Calculated properties

ferric fluoride [P41212] | r2SCAN+U | unit cell volume (Z = 4): 236.3 Å³
CuGaAl [F-43m] | r²SCAN | unit cell volume (Z = 4): 187.0 Å³
TlInSn2Br6 [R3] | r2SCAN+rVV10 | unit cell volume (hexagonal axes): 1023 Å³ | number of atoms in the cell: 30
Y2Rh2PbSi [Imma] | PET-OMat-S (machine-learned potential) | unit cell volume: 512.2 Å³ | number of atoms in the cell: 24